First-principles data

Q: What does r2SCAN meta-GGA give for monoclinic Gd2AlGe2 in C2/c?
A: The permittivity at 633 nm (ε1) is 5.0 and the permittivity at 633 nm (ε2) is 18.